tetragonal Ga2AsP(100) [zincblende (110)] on a rhombohedral Bi2Te3(0001) substrate by r²SCAN+rVV10 => ideal work of separation (W_sep) 0.30 J/m², shortest nearest-neighbor distance across the interface 3.12 Å